| Formula | Symmetry | measured | Method | Result |
|---|---|---|---|---|
| HfTaNb14 | Cmmm | - | r2SCAN | R(450 nm) 54 %; R(550 nm) 51 %; R(633 nm) 55 %; R(650 nm) 58 % |
| CsCl-type YAl | - | YAl (Cmcm): density 3.921 g/cm³ (X-ray density) | r2SCAN | ρ 4.12 g/cc; decomposition energy (negative if stable) 41 meV atom⁻¹; cohesive energy of the solid 4.29 eV per atom; N(E_F) 0.32 per eV per atom |
| In2AlSb2As | Cm | - | PBEsol | volume per atom 30.5 Å3/atom |
| InGa₄As₄P | Imm2, #44 | - | TASK | harmonic mean of the directional hole effective masses 0.171 m_0 |